DFT results

With r2SCAN, we obtain for SnSi7C8 (R3m) (+1% biaxial strain in the (0001) plane) a strain perpendicular to the (0001) plane of -0.200 %.